Calculated properties

formula; space group; case; functional; result
BaCaAu2P2; C2/m; -; DFT (PBEsol); average volume per atom 22 A^3/atom
Cd2Si2As3P; C2; electron carriers; r2SCAN + spin-orbit coupling; "max. power factor/τ (T = 300 K) 16 ×10¹⁰ W/(m K² s); max. power factor/τ (T = 600 K) 51 ×10¹⁰ W/(m K² s); max. power factor/τ (T = 900 K) 88 ×10¹⁰ W/(m K² s)"
Sb3TeS; P2/m; 1/1 SL; SCAN; computed energy band gap 0.0 eV
Fe4Pt5; I4/mmm; -; EAM (force field); lowest optical-branch frequency at the BZ center (negative for an imaginary mode) 61.65 1/cm
Rb2U2TiS6; C2/m; -; r2SCAN+rVV10; "U spin moment magnitude (with SOC) 2.01 μ_B; Ti spin moment magnitude (with SOC) 0.96 μ_B; net spin moment with SOC 5.77 μB per formula unit"
In5Cl4F3; C2/m; -; r2SCAN+rVV10 shifted to the HSE06 gap; "refractive index at 589 nm for light polarized along b 2.22; n (λ = 589 nm, E at 52° to c) 2.25; refractive index at 589 nm in a direction 11° from the a axis 2.36"
Ti4P3S; P-6m2; -; DFT (PBEsol); ΔHf -1.3 eV atom⁻¹
Ru3ZrSc2; P-3m1; -; DFT (r2SCAN); bulk modulus K 168 GPa
NiCaGeSi2; I4mm; -; hybrid DFT (HSE06); lowest optical-branch frequency at the BZ center (negative for an imaginary mode) 107.2 1/cm
Ag2LaBa; P4/mmm; -; DFT (r2SCAN); bulk resistivity times mean free path along the axis where the product is largest 14.9 ×10⁻¹⁶ Ω m²
Al2SrSi2; Pnma; -; DFT (r2SCAN); "elastic stiffness constant C44 24.3 GPa; elastic stiffness constant C55 32.3 GPa; elastic stiffness constant C66 36.5 GPa"
Li8SnSiO8; Amm2; -; G0W0+BSE; "EB of the lowest-lying direct exciton 1.405 eV; photon energy of the first optically allowed exciton resonance 5.148 eV; n_BSE(589 nm) 1.698"